Simulation summary

Ta$_2$Mo$_2$CN (P$\bar{3}$m1) by PBEsol -> volume of the unit cell (6 atoms) 77.19 Å³
ScTaO$_2$S$_2$ (R$\bar{3}$m) by SevenNet-0 (machine-learned potential) -> volume of the unit cell (hexagonal axes, Z = 3) 277.8 Å³
Ru$_2$CuAl$_3$ (Cmmm) by MACE-MPA-0 (machine-learned potential) -> volume of the unit cell (12 atoms) 161.4 Å³
Pb$_2$AlNbO$_6$ (Fm$\bar{3}$m) by SevenNet-l3i5 (machine-learned potential) -> volume of the unit cell 500.7 Å³, number of formula units Z 4, volume per atom 12.52 Å³
RuNi2Ge6 (P-3m1) by PBEsol -> volume of the unit cell 141.2 Å³, number of formula units Z 1, volume per atom 15.69 Å³
Mg3Te2Se (Immm) by HSE12 -> volume of the unit cell (12 atoms) 289.5 Å³, volume per atom 24.13 Å³
Ru$_3$Ir$_4$Co (Amm2) by r2SCAN -> volume of the unit cell 216.8 Å³, number of atoms in the cell 16
Ba$_2$MgCd$_3$Ge$_4$ (C222) by r2SCAN+SOC -> volume of the unit cell 498.4 Å³, number of formula units Z 2
BiRhTe (P2$_1$3) by r2SCAN+rVV10 -> volume of the unit cell (12 atoms) 279.4 Å³, volume per atom 23.28 Å³
Sb$_2$F$_{13}$ (P$\bar{1}$) by r2SCAN+rVV10 -> volume of the unit cell (Z = 1) 206.5 Å³, volume per atom 13.77 Å³
CaMoN$_3$ (C2/m) by r2SCAN -> volume of the unit cell (Z = 4) 279.2 Å³, volume per atom 13.96 Å³
MnPt2Cu (P4/mmm) by r2SCAN -> volume of the unit cell 56.24 Å³, number of atoms in the cell 4
TaWCN (R3m) by PBEsol -> volume of the unit cell (hexagonal axes, 12 atoms) 128.1 Å³, volume per atom 10.67 Å³
CdCu$_2$O$_3$ (Pmmn) by PBEsol -> volume of the unit cell (12 atoms) 141.0 Å³
Mg$_4$S$_3$Te (Pm) by PBEsol -> volume of the unit cell 397.0 Å³, number of atoms in the cell 16
Au$_3$Zn$_7$Cu (Cm) by PBEsol -> volume of the unit cell (22 atoms) 315.7 Å³
LiAgTa$_2$O$_6$ (R3) by rSCAN -> volume of the unit cell (hexagonal axes, Z = 3) 346.0 Å³
TiSeTe (P$\bar{6}$m2) by LDA -> volume of the unit cell (6 atoms) 134.9 Å³
TaWC$_2$ (R$\bar{3}$m) by MACE-MPA-0 (machine-learned potential) -> volume of the unit cell (hexagonal axes) 129.6 Å³, number of formula units Z 3
Cs$_2$TeO$_3$ (P321) by r2SCAN+D3(BJ) -> volume of the unit cell (12 atoms) 312.1 Å³
La$_2$TaNbO$_8$ (C2) by SevenNet-0 (machine-learned potential) -> volume of the unit cell 341.1 Å³, number of atoms in the cell 24, volume per atom 14.21 Å³
RhCu$_5$ (Cmmm) by PBEsol -> volume of the unit cell 141.1 Å³, number of atoms in the cell 12
Ga$_3$AlN$_2$Sb$_2$ (Cmm2) by PET-OMAD-S (machine-learned potential) -> volume of the unit cell 293.9 Å³, number of atoms in the cell 16
Mg$_3$MoO$_6$ (R3) by HSE06 -> volume of the unit cell (hexagonal axes, Z = 3) 313.2 Å³, volume per atom 10.44 Å³
Ge$_2$SiN$_4$ (I$\bar{4}$2d) by LDA -> volume of the unit cell (28 atoms) 290.6 Å³
Fe(OH)Br (C2/m) by r2SCAN+U+rVV10 -> volume of the unit cell (16 atoms) 235.4 Å³
phenacite-type Ge$_3$N$_4$ by MACE-MPA-0 (machine-learned potential) -> volume of the unit cell (14 atoms) 177.3 Å³
Zn₂CsBO₃Cl₂ (R32, rhombohedral) by PBEsol -> volume of the unit cell (hexagonal axes, 27 atoms) 612.8 Å³
2H-SnS$_2$ by PET-OMat-S+D3(BJ) (machine-learned potential) -> volume of the unit cell (3 atoms) 67.83 Å³
KGe$_3$P$_3$ (Pmc2$_1$) by PBE -> volume of the unit cell 370.6 Å³, number of formula units Z 2
anatase-type SnO$_2$ by r2SCAN -> volume of the unit cell (12 atoms) 163.2 Å³
Lu$_3$Te$_2$SeH$_3$ (R32) by PET-OMAD-S (machine-learned potential) -> volume of the unit cell (hexagonal axes, 27 atoms) 455.2 Å³